Mg2VO3 in P-3m1; Boltzmann equation in the hybrid HSE06; ratio of coherences' conductivity κ_C to total lattice thermal conductivity at 300 K (Boltzmann equation, HSE06): 0.82 %; HSE06 average phonon linewidth-to-frequency ratio at 300 K: 0.6 %
Mn3(BO3)2 in Pnnm; Boltzmann equation in the hybrid HSE06; ratio of coherences' conductivity κ_C to total lattice thermal conductivity at 300 K (Boltzmann equation, HSE06): 13.53 %; HSE06 average phonon linewidth-to-frequency ratio at 300 K: 3.1 %
V2TaO6 in No. 1; Boltzmann equation in the hybrid HSE06; ratio of coherences' conductivity κ_C to total lattice thermal conductivity at 300 K (Boltzmann equation, HSE06): 2.74 %; average phonon linewidth as a percentage of frequency at 300 K from a BTE calculation at the HSE06 level: 1.56 %
SnGa2Te in No. 122; Boltzmann equation in the hybrid HSE06; ratio of coherences' conductivity κ_C to total lattice thermal conductivity at 300 K (Boltzmann equation, HSE06): 1.53 %; highest-to-lowest directional ratio of lattice thermal conductivity κ_l at 300 K obtained by solving the BTE with HSE06: 1.14; lowest principal lattice thermal conductivity κ_lat at T = 300 K with the HSE06 hybrid functional: 7.70 W/m·K; average phonon linewidth as a percentage of frequency at 300 K from a BTE calculation at the HSE06 level: 1.23 %; average lattice thermal conductivity at 300 K from the Boltzmann transport equation (HSE06): 8.37 W/m·K